Simulation summary

According to r²SCAN+U, KTP-type KCrPO4F has an elastic constant (C44) of 56.7 GPa, an elastic constant (C55) of 57.3 GPa and an elastic constant (C66) of 44.7 GPa.
At the DD-RSH-CAM level, an I substitutional on Te in InSiTe (R-3m) shows a transition level above valence band (+1/0) of 0.90 eV and a transition level below conduction band (+1/0) of 0.02 eV.
According to SevenNet-0 (machine-learned potential), InFe2N (P63/mmc) has an elastic constant C44 of 9.17 GPa, a Poisson's ratio (Hill average) of 0.400, a longitudinal speed of sound in a polycrystal of 3.111 km/s, a transverse speed of sound in a polycrystal of 1.271 km/s and an elastic Debye temperature of 184.0 K.
According to r²SCAN+rVV10, Ca2CuSb2 (Cmc21) has an interband ε2 (0.5 eV) of 24, an interband ε2 (0.75 eV) of 18, an interband ε2 (1 eV) of 9.3, an interband ε2 (1.25 eV) of 3.7, an interband ε2 (1.5 eV) of 3.2 and an interband ε2 (2 eV) of 3.0.